DFT results

compound	symmetry	theory	remark	total magnetic moment [μB/formula unit]
tetragonal lithium gadolinium magnesium selenide (LiGdMg$_{14}$Se$_{16}$)	I4/mmm, #139	HSEsol	the magnetic order is undecided	7.00